First-principles data

We ran LDA on KMg2NaP2 [P4mm] and found that its volume of the unit cell is 133.2 Å³, its number of atoms in the cell is 6 and its volume per atom is 22.20 Å³.

When HfO5Sn3 [P21/c] is calculated with r²SCAN+rVV10, the volume of the unit cell is 1093 Å³ and the number of formula units Z is 8.

When CoCs2O4Si [Cmc21] is calculated with r²SCAN+U, the unit cell volume is 594.2 Å³, the number of formula units Z is 4 and the volume per atom is 18.57 Å³.

When GeVW [P4/nmm] is calculated with r2SCAN, the unit cell volume is 86.96 Å³ and the number of formula units Z is 2.

When PtTe [P-3m1] is calculated with r²SCAN+D4, the volume of the conventional unit cell (4 atoms) is 101.0 Å³.

We ran PBE on D022 NbNi3 and found that its cell volume V is 99.14 Å³ and its number of formula units Z is 2.

When KLiTaNbO6 [R3] is calculated with PBEsol, the cell volume (hexagonal axes) is 373.0 Å³, the number of atoms in the cell is 30 and the volume per atom is 12.43 Å³.

When iron palladium (FePd) [R-3m] is calculated with PBE, the unit cell volume (hexagonal axes, Z = 3) is 83.66 Å³ and the volume per atom is 13.94 Å³.